DFT results

With r2SCAN meta-GGA, we obtain for rhombohedral Ca3Lu4O9 in R3, No. 146 (calculated at 300 K) a κ_ph ∥ a of 3.2 W m⁻¹ K⁻¹, a lattice contribution to the b-axis thermal conductivity of 3.2 W m⁻¹ K⁻¹ and a κ_ph ∥ c of 3.9 W m⁻¹ K⁻¹.

With r2SCAN+rVV10, we obtain for triclinic MgGaAlTe3Se in P1, No. 1 (calculated at 600 K) a κ_ph ∥ a of 2.3 W m⁻¹ K⁻¹, a lattice contribution to the b-axis thermal conductivity of 2.3 W m⁻¹ K⁻¹ and a κ_ph ∥ c of 2.8 W m⁻¹ K⁻¹.

Calculations on trigonal SrRuVO6 in P3, No. 143 (calculated at 600 K) with r2SCAN meta-GGA yield a κ_ph ∥ a of 2.8 W m⁻¹ K⁻¹, a lattice contribution to the b-axis thermal conductivity of 2.8 W m⁻¹ K⁻¹ and a κ_ph ∥ c of 1.6 W m⁻¹ K⁻¹.

Calculations on tetragonal BaSr2Fe2O6 in I4/mmm, No. 139 (calculated at 300 K) with r2SCAN+U yield a κ_ph ∥ a of 4.5 W m⁻¹ K⁻¹, a lattice contribution to the b-axis thermal conductivity of 4.5 W m⁻¹ K⁻¹ and a κ_ph ∥ c of 3.9 W m⁻¹ K⁻¹.